V(BF4)2 (No. 15) by r²SCAN+U -> incompressibility 14 GPa
Cu4(NH3)(CN2)2 (P63mc) by r2SCAN -> incompressibility 45 GPa
Sc10Ti13N27 (C2/m) by r2SCAN -> incompressibility 196 GPa
CaIn2Ga (No. 123) by r2SCAN -> incompressibility 45 GPa
Pd5InAl4 (P4/mmm) by r2SCAN -> incompressibility 159 GPa
Bi3SeS3 (No. 11) by r²SCAN+rVV10 -> incompressibility 44 GPa
BaPtGe (No. 198) by r2SCAN -> incompressibility 73 GPa
In4Sb2O9 (Pbam) by r2SCAN -> incompressibility 82 GPa